First-principles data

With r²SCAN, we obtain for Hf3TaC4 in Cmmm a density of states at the Fermi energy including spin-orbit interaction of 0.18 per eV per atom and an atomization energy per atom with SOC of 8.02 eV atom⁻¹.

Calculations on MgSnN2 in Pna21 with r²SCAN yield a mean Mg on-site force constant of 169 N/m, a mean Sn on-site force constant of 367 N/m and a mean N on-site force constant of 246 N/m.

Calculations on electrons in Sr2Al2SiO7 in P21 with r2SCAN+SOC yield a (PF/τ)_max (300 K) of 2.8 ×10¹⁰ W/(m K² s), a (PF/τ)_max (600 K) of 7.7 ×10¹⁰ W/(m K² s) and a (PF/τ)_max (900 K) of 14 ×10¹⁰ W/(m K² s).

Calculations on Sc3CoPt2 in P4/mmm (-1.5% biaxial strain in the (001) plane) with PBEsol+DMFT yield a largest long-lived d-shell local moment in the paramagnetic state of 0.426 Bohr magnetons, a max. d-shell μ_inst of 1.463 Bohr magnetons and a quasiparticle mass enhancement factor m*/mb of 1.367.